Crystal	Space group	Method	Result
TiPd₃In₂	P3̄m1	r²SCAN	share of sunlight that a flat surface absorbs 43 %; plasmonic quality −ε1/ε2 at 633 nm 0.37; reflectance at 633 nm 65 %; transmittance of daylight through a film 10 nm thick 27 %; contrast of the reflectance between polarisations at 633 nm 7 points; ratio of the second-greatest to the greatest of the three principal plasma energies 0.77
SrMgIn₈	P4/m	r²SCAN	share of sunlight that a flat surface absorbs 17 %; plasmonic quality −ε1/ε2 at 633 nm 1.44; reflectance at 633 nm 83 %; transmittance of daylight through a film 10 nm thick 16 %
SrPd₃	Pm3̄m	r²SCAN	share of sunlight that a flat surface absorbs 51 %; plasmonic quality −ε1/ε2 at 633 nm 0.09; reflectance at 633 nm 57 %; transmittance of daylight through a film 10 nm thick 32 %; contrast of the reflectance between polarisations at 633 nm 0 points; ratio of the second-greatest to the greatest of the three principal plasma energies 1
MgPtSi	Pnma	r²SCAN	share of sunlight that a flat surface absorbs 42 %; plasmonic quality −ε1/ε2 at 532 nm 0.34; reflectance at 532 nm 53 %; transmittance of daylight through a film 10 nm thick 33 %; contrast of the reflectance between polarisations at 532 nm 9 points
BaZnBi2	I4/mmm	r2SCAN+rVV10	share of sunlight that a flat surface absorbs 51 %; plasmonic quality −ε1/ε2 at 555 nm 0.00; reflectance at 555 nm 37 %; transmittance of daylight through a film 10 nm thick 34 %; contrast of the reflectance between polarisations at 555 nm 6 points
Ti₂MoRu	Fm3̄m	r²SCAN	share of sunlight that a flat surface absorbs 35 %; plasmonic quality −ε1/ε2 at 633 nm 0.00; reflectance at 633 nm 53 %; transmittance of daylight through a film 10 nm thick 18 %; contrast of the reflectance between polarisations at 633 nm 0 points; mean ε2 of the transitions between bands from 800 to 2500 nm 34.6
Li₃Pt₂Bi₂	R3m	r2SCAN+rVV10	share of sunlight that a flat surface absorbs 36 %; ratio of the second-greatest to the greatest of the three principal plasma energies 1
SrPd2Si2	I4/mmm	r²SCAN	share of sunlight that a flat surface absorbs 36 %; plasmonic quality −ε1/ε2 at 633 nm 1.00; reflectance at 633 nm 67 %; transmittance of daylight through a film 10 nm thick 51 %; contrast of the reflectance between polarisations at 633 nm 18 points; ratio of the second-greatest to the greatest of the three principal plasma energies 0.94